DFT results

| formula | space group | functional | result |
|---|---|---|---|
| AlMoTiC | P6_3mc | DFT-PBEsol | unit cell volume 105.4 Å³; number of formula units Z 2 |
| PuLaCs2Se4 | P2/m | r2SCAN+rVV10 | unit-cell volume 278.1 Å³; number of formula units Z 1; volume per atom 34.76 Å³ |